Calculations on the (110) face of AgAl (space group P4/mmm) (slab thickness = 10.1 Å) with SOGGA (remark: doubtful) yield a density of states within about 0.2 eV of the Fermi level of 0.397 states/eV per atom.